Computed values

Q: What does DFT-r2SCAN give for PtAuF6 in Cmcm, orthorhombic?
A: The conventional cell volume (Z = 4) is 466.6 Å³ and the volume per atom is 14.58 Å³.

Task: estimate the DFT-HSE06 result for GaIn3PAs3 in Pmm2, orthorhombic.
Answer: unit cell volume (8 atoms) 210.2 Å³

Q: What does HSE06+D3(BJ) give for C10H6Cl2N2O4 in P-1?
A: The cell volume is 285.9 Å³ and the number of formula units Z is 1.

Task: estimate the r2SCAN+rVV10 result for Ta2O5 in C2/m, monoclinic.
Answer: volume of the conventional unit cell 192.4 Å³ and number of atoms in the cell 14

Task: estimate the DFT-r2SCAN result for Na2Zn2BiAs in P-4m2.
Answer: unit cell volume 141.2 Å³ and number of formula units Z 1

Q: What does DFT-r2SCAN give for Zn2HfTiN4 in Pc?
A: The volume of the conventional unit cell is 202.4 Å³ and the number of atoms in the cell is 16.

Q: What does DFT-HSE06 give for KBaTa2O6 in Fm-3m, cubic?
A: The cell volume V is 525.6 Å³, the number of atoms in the cell is 40 and the volume per atom is 13.14 Å³.

Q: What does DFT-PBEsol give for Ti3Co4Ge4 in Immm, orthorhombic?
A: The cell volume (22 atoms) is 292.7 Å³ and the volume per atom is 13.30 Å³.

Q: What does r2SCAN+U give for FeVO3 in R32, rhombohedral?
A: The conventional cell volume (hexagonal axes) is 305.4 Å³ and the number of formula units Z is 6.

Task: estimate the DFT-r2SCAN result for TlSe-type InGaSe2.
Answer: unit cell volume 412.8 Å³ and number of formula units Z 4

Task: estimate the r2SCAN+rVV10 result for La6CP2Se3 in C2/m, monoclinic.
Answer: unit cell volume 643.9 Å³, number of formula units Z 2 and volume per atom 26.83 Å³

Q: What does DFT-r2SCAN give for NaLiZn2As2 in I-42d?
A: The unit cell volume is 451.0 Å³ and the number of formula units Z is 4.

Task: estimate the DFT-r2SCAN result for ZrMn4Ni15 in P4/mmm, tetragonal.
Answer: unit cell volume (20 atoms) 230.6 Å³ and volume per atom 11.53 Å³

Q: What does DFT-PBEsol give for GeSiN2O in Cc, monoclinic?
A: The unit cell volume is 257.8 Å³, the number of atoms in the cell is 20 and the volume per atom is 12.89 Å³.

Task: estimate the DFT-r2SCAN result for SrPdAuGe2 in F222, orthorhombic.
Answer: volume of the unit cell 411.9 Å³ and number of atoms in the cell 20

Task: estimate the DFT-r2SCAN result for Ti2LiSb3 in P-4m2, tetragonal.
Answer: conventional cell volume (Z = 1) 122.2 Å³

Q: What does DFT-PBE give for LiPaO3 in I41/amd?
A: The unit cell volume is 602.8 Å³, the number of atoms in the cell is 40 and the volume per atom is 15.07 Å³.

Task: estimate the DFT-PBEsol result for Ga2Te3 in I41md, tetragonal.
Answer: unit cell volume 687.7 Å³ and number of atoms in the cell 20

Q: What does DFT-r2SCAN give for InPS4 in I-4?
A: The conventional cell volume is 299.5 Å³ and the number of formula units Z is 2.

Task: estimate the DFT-PBEsol result for MgZnW2O8 in P2, monoclinic.
Answer: unit cell volume 131.3 Å³ and number of formula units Z 1

Q: What does GFN1-xTB (tight binding) give for Al3InP3Sb in Pmm2, orthorhombic?
A: The unit-cell volume is 184.7 Å³, the number of formula units Z is 1 and the volume per atom is 23.09 Å³.

Q: What does SevenNet-0 (machine-learned potential) give for B5P2BiSb2 in R3m?
A: The volume of the unit cell (hexagonal axes, 30 atoms) is 484.3 Å³.

Task: estimate the DFT-r2SCAN result for DyB2C2 in P4/mbm, tetragonal.
Answer: volume of the conventional unit cell (10 atoms) 101.2 Å³ and volume per atom 10.12 Å³

Q: What does DFT-HSE06 give for Ta3MoAs4 in C2, monoclinic?
A: The volume of the conventional unit cell (Z = 2) is 269.2 Å³.